First-principles data

crystal  symmetry  system  method  result
Ba2Sr3Au2  No. 12  -  r²SCAN  net spin magnetic moment including spin–orbit interaction 0.40 μB per formula unit
CoPdCu2N  No. 123  -1.5% equibiaxial strain in (001)  PET-OMat-S (machine-learned potential)  strain energy per atom 4.345 meV atom⁻¹; mean in-plane normal stress in the tension-positive convention -4.191 GPa